{"formula": "sodium zinc oxide Na₁₁Zn₂O₈", "sg": "Pmm2", "xc": "r²SCAN", "E_hull [meV/atom]": 61, "cohesive energy [eV/atom]": 3.17, "DOS at the Fermi level [per eV per atom]": 0.34, "unrenormalised electronic heat capacity coefficient [mJ/(mol K²)]": 16.6, "ρ [g/cm3]": 2.94}
{"formula": "As1 Au1 O6 Te1", "sg": "P3̄1c", "xc": "r²SCAN", "E_hull [meV/atom]": 132, "cohesive energy [eV/atom]": 3.62, "DOS at the Fermi level [per eV per atom]": 0.08, "unrenormalised electronic heat capacity coefficient [mJ/(mol K²)]": 1.62, "ρ [g/cm3]": 6.99, "ΔEf with SOC [eV/atom]": -0.755}